Computed values

DFT-r2SCAN gives the V3Ir/GaN(0001) metal-semiconductor junction a specific interface energy γi of 1.75 J/m². r2SCAN+rVV10 predicts that triclinic C12H12Ho2N2O16 [P-1] (remark: 4f levels left out) has a calculated VBM–CBM gap of 3.7 eV.